Simulation summary

Compound; Symmetry; Functional; Unit-cell volume (Z = 12) [Å³]
Y2MgO4; C2/m; r2SCAN meta-GGA; 1102